Calculated properties

Task: estimate the r2SCAN result for Cu2Hf3Ir (P-3m1, no. 164).
Answer: G-modulus 55.1 GPa, elastic modulus (E) 148 GPa, Poisson ratio (ν) 0.35, ρ_calc 13.9 g/cm^3, bulk modulus B 159 GPa and universal anisotropy index A^U 0.32

Q: What does r2SCAN give for Ca6O8Ta (Fm-3m, no. 225)?
A: The ρ_calc is 4.28 g/cm^3, the energy above the convex hull of competing phases is 77 meV/atom, the E_coh is 6.03 eV atom⁻¹ and the DOS(E_F) is 0.31 per eV per atom.

Q: What does r2SCAN + SOC give for holes in aluminate sodalite Al6O12SeSr4 (remark: The holes are so heavy that they may hop rather than move in bands, which the calculation assumes)?
A: The thermoelectric power at 600 K and a carrier density of 1e+18 cm⁻³ is 789 μV K⁻¹, the thermoelectric power at 600 K and a carrier density of 1e+19 cm⁻³ is 591 μV K⁻¹, the thermoelectric power at 600 K and a carrier density of 1e+20 cm⁻³ is 392 μV K⁻¹ and the thermoelectric power at 600 K and a carrier density of 1e+21 cm⁻³ is 185 μV K⁻¹.

Task: estimate the r2SCAN result for the (101) surface of Mg8NbPd40Sb7 (I4/mmm).
Answer: specific surface energy 1.25 J/m2

Task: estimate the r2SCAN result for pyrite-type platinum dibismuthide.
Answer: ρ_calc 13.10 g/cm^3, average nearest-neighbour interatomic distance 2.800 Å, length of lattice vector a 6.774 Å and ⟨d⟩ from the Bi site to its 4 NNs 2.857 Å
In experiments on it, the density is 13.526 g/cm³ (pyrite, 298 K) and a = 6.69 Å (α cP12).

Task: estimate the PBEsol+D3 result for Se4Te3 (C2/m, no. 12) (6 GPa).
Answer: density of electronic states g(E) within roughly 0.2 eV on either side of the Fermi level 0.382 states/eV per atom

Task: estimate the r2SCAN+U result for CaMnO12Sr3Ti3 (Pma2, no. 28).
Answer: ΔH_f -3.22 eV atom⁻¹

Task: estimate the PBEsol+DMFT result for delafossite copper(I) aluminate (R-3m, no. 166) (+1.5% biaxial strain parallel to (10-10), zero out-of-plane strain).
Answer: largest lasting magnetic moment of any d shell in the paramagnetic regime 0.000 μ_B and highest instantaneous on-site magnetic moment of the d electrons 0.353 μ_B

Task: estimate the r2SCAN+U result for Co2O8P2Ra (R-3, no. 148).
Answer: average Bader charge of Ra 1.74 e, average Bader charge of Co 1.46 e, average Bader charge of P 3.85 e and average Bader charge of O -1.54 e

Task: estimate the r2SCAN+rVV10 result for I7N2NaNd4 (Pna21, no. 33).
Answer: m_e* (DOS) 8.6 m_0, conduction-band effective DOS at 300 K 6.3e+20 cm^-3, energy of the next conduction band above the lowest one 0.00 eV, m_h 0.91 m_0, valence band DOS mass 1.2 m_0 and effective valence band density of states (300 K) 3.2e+19 cm^-3

Task: estimate the the study of doping limits (r2SCAN+rVV10, against HSE06's band edges) result for Li2MgSe4Sn (P212121, no. 19).
Answer: n-type doping limit below the conduction band minimum 0.94 eV

Task: estimate the r2SCAN result for C15Sc6Ti10 (Im-3m, no. 229).
Answer: average volume per atom 11.3 Å³ per atom

Q: What does MACE-MPA-0 (machine-learned potential) give for Fe2IrPd8 (C2/m, no. 12)?
A: The ΔH_f is -0.01 eV atom⁻¹.

Q: What does r2SCAN give for CoCu2Ni8 (C2/m, no. 12)?
A: The compression modulus is 207 GPa.

Q: What does r2SCAN+U give for CaCs4F12Ni3 (R-3m, no. 166) (temperature: 300 K)?
A: The lattice thermal conductivity (k_L) is 1.9 W/(m K), the isotopically pure κ_ph is 1.9 W/(m K), the lattice thermal conductivity at a grain size of 100 nm is 1.5 W/(m K), the lattice contribution to the thermal diffusivity is 0.84 mm²/s, the volumetric specific heat at constant volume is 2.21 MJ/(m³ K) and the specific-heat-weighted anharmonic phonon linewidth in percent of frequency is 3.1.

Task: estimate the r2SCAN result for AuO8RbSe2 (C2/m, no. 12) (temperature: 300 K).
Answer: size of cubic forces relative to harmonic forces in per cent for classical thermal motion 16

Task: estimate the r2SCAN result for Al6As4GaSb3 (C2/m, no. 12).
Answer: density of electronic states g(E) within roughly 0.4 eV on either side of the Fermi level 0.330 states/eV per atom

Q: What does PBEsol give for BaCa (Cmmm, no. 65) (remark: without LO-TO splitting)?
A: The maximum zone-center phonon frequency (no LO-TO splitting) is 123 cm^-1.

Task: estimate the r2SCAN result for AuInY (P-62m, no. 189) (same cell size and shape as YPdIn).
Answer: average nearest-neighbour interatomic distance 2.886 Å and average first-shell bond length around the Au site 2.928 Å

Q: What does r2SCAN give for NiPdSi2 (Pmc21, no. 26) (remark: metallic, and in good metals electrons carry most of the heat)?
A: The electron thermal conductivity k_e at 300 K (WF law) is 51 W/(m K), the B/G ratio is 2.24, the longitudinal wave velocity is 6.31 km/s, the transverse elastic wave velocity v_t is 3.34 km/s, the mean sound speed is 3.73 km/s, the Debye temperature T_D is 469 K and the theoretical minimum κ_L is 1.3 W/(m K).

Q: What does r2SCAN+rVV10 give for Al2InSb3 (Cc, no. 9)?
A: The average Bader charge of In is 0.53 e, the average Bader charge of Al is 1.80 e and the average Bader charge of Sb is -1.38 e.

Q: What does r2SCAN give for RbBC4N4 (I41/a)?
A: The average volume per atom is 18.6 Å³ per atom.

Task: estimate the r2SCAN+U result for Cu2O3Sr (I41/amd, no. 141) (remark: not an altermagnet).
Answer: degree of spin polarisation of a current flowing in the best direction 0.00 %, maximum altermagnetic splitting ΔE_max 0.00 eV and mean altermagnetic spin-splitting energy ⟨ΔE⟩ 0.000 eV

Task: estimate the r2SCAN result for La2Pt3Si4Sn (P-4m2, no. 115).
Answer: average Bader charge of La 1.58 e, average Bader charge of Pt -1.70 e, average Bader charge of Sn 0.16 e and average Bader charge of Si 0.45 e